* KTl3In2I6 (space group No. 12): r2SCAN+rVV10 V/N 42 A^3/atom